formula; symmetry; theory; result
Y2Mn2O7; Fd-3m; DFT-PBEsol; unit cell volume (Z = 8) 955.3 Å³
Mn1 O6 Sn1 Sr2; R-3; DFT (r2SCAN); "unit cell volume (hexagonal axes, 30 atoms) 362.4 Å³; volume per atom 12.08 Å³"
C2 N2 O2 S2; C2/c; r²SCAN+D4; unit cell volume (32 atoms) 439.0 Å³
Mg2 Pb1; Fm-3m; SCAN; "unit cell volume 317.0 Å³; number of formula units Z 4"
K2 Mg2 P1 Sb1; P4mm; DFT-PBEsol; "unit cell volume 167.3 Å³; number of formula units Z 1"
ScLaCuGa; F-43m; MS-B86bl; "unit cell volume 354.6 Å³; number of atoms in the cell 16"
Hg2 I6 Pb1; R3m; PBE+D3(BJ); unit cell volume (hexagonal axes, Z = 3) 1017 Å³
Al2 Fe3 Th1; P6/mmm; DFT (r2SCAN); unit cell volume (Z = 1) 98.52 Å³
Cd1 Mg2 O3; P-3m1; PET-OMat-S (machine-learned potential); "unit cell volume 65.81 Å³; number of formula units Z 1"
Ga1 Li1 Se2; Ima2; revPBE+D3(BJ); unit cell volume (32 atoms) 708.5 Å³
Ga1 O6 Sc3; R-3; SevenNet-l3i5+D3(BJ) (machine-learned potential); "unit cell volume (hexagonal axes) 689.7 Å³; number of formula units Z 6"
Ag4 Ca2 In1 Zn3; P-4m2; DFT (r2SCAN); "unit cell volume (10 atoms) 210.2 Å³; volume per atom 21.02 Å³"